Simulation summary

Crystal; Symmetry; Theory; Result
triclinic VOF₂; P1, #1; r2SCAN+U; "V–O nearest-neighbor distance 1.61 Å; V–F nearest-neighbor distance 1.92 Å"
trigonal Pd₃Pt₆Ag; P3̄m1, #164; DFT-r2SCAN; "d_NN(Ag–Ag) 2.77 Å; d_NN(Pd–Pd) 2.77 Å; d_NN(Pt–Pt) 2.77 Å"
Ca2ZnGa; Fm-3m; DFT-r2SCAN; "Ca–Ga nearest-neighbor distance 3.16 Å; Ca–Zn nearest-neighbor distance 3.16 Å"
monoclinic TlEuOs₂O₈; C2/c, #15; DFT-r2SCAN; "Os–O nearest-neighbor distance 1.77 Å; Eu–O nearest-neighbor distance 2.35 Å; Tl–O nearest-neighbor distance 2.80 Å"